Simulation summary

At the r²SCAN level, phosphorus replacing germanium or silicon at the interface of C49-TiSi2(010) on Si0.5Ge0.5(001) (0.81×10¹⁴ cm⁻²) (remark: the reference site may not be converged; an idealized interface; this method failed its lab check) shows an E_seg (relative to bulk Si0.5Ge0.5) of -1.67 eV and a segregation energy from bulk C49-TiSi2 of -1.05 eV.